Computed values

We ran r2SCAN on SrPdAgZn (R3m) and found that its unscreened plasma energy of free electrons is 5.48 eV, its least unscreened plasma energy over polarisations is 3.62 eV, its lowest plasmon is 6.82 eV, its plasmonic quality −ε1/ε2 at 633 nm is 1.8 and its sunlight absorbed by an opaque piece is 30 %. We ran r2SCAN on Y3Ni7As4 (C2/m) and found that its unscreened plasma energy of free electrons is 2.50 eV, its least unscreened plasma energy over polarisations is 2.15 eV, its lowest plasmon is 17.21 eV, its sunlight absorbed by an opaque piece is 50 %, its daylight through a 10 nm film is 28 % and its width of hyperbolic range is 0.00 eV.